First-principles data

crystal, space group, system, experiment, theory, remark, result
orthorhombic LaGaO3, -, "La_i defect, at the allowed chemical potentials that minimize its formation energy", -, r2SCAN with HSE06 band edges, further charges may be stable, defect formation energy at mid-gap 8.38 eV
hcp Hf, -, -, "shear modulus 56 GPa (hcp, polycrystal, 298 K), Young's modulus 138 GPa (hexagonal, 298 K)", GGA-PBEsol, -, G 56 GPa; E 145 GPa
Cs2TeO4, Pnma, (001) surface, -, r2SCAN meta-GGA, -, surface energy γ 0.2 J/m^2
Pr2Ni3Ge5, Ibam, -, -, r2SCAN meta-GGA, 4f moments left out, magnetic moment per atom 0.0 μB per atom